Calculated properties

1. SrAu₂Al₃ (#12): r2SCAN distance to the convex hull 75 meV/atom, crystal binding energy relative to isolated atoms 3.79 eV atom⁻¹, DOS(EF) 0.43 per eV per atom, Sommerfeld constant without mass enhancement 6.12 mJ/(mol K²), density 7.28 g/cm³, spin-orbit-corrected formation energy per atom -0.592 eV atom⁻¹
2. Mn3Co (P-1): r2SCAN distance to the convex hull 96 meV/atom, crystal binding energy relative to isolated atoms 3.68 eV atom⁻¹, DOS(EF) 0.55 per eV per atom, Sommerfeld constant without mass enhancement 5.16 mJ/(mol K²), density 7.17 g/cm³
3. Ag8Te (I4/mmm): r2SCAN distance to the convex hull 58 meV/atom, crystal binding energy relative to isolated atoms 2.78 eV atom⁻¹, DOS(EF) 0.27 per eV per atom, Sommerfeld constant without mass enhancement 5.76 mJ/(mol K²), density 9.84 g/cm³, spin-orbit-corrected formation energy per atom 0.026 eV atom⁻¹
4. NiRhSi4 (P4/mmm): PBEsol+DMFT linear specific heat coefficient γ 2.670 mJ/(mol K²)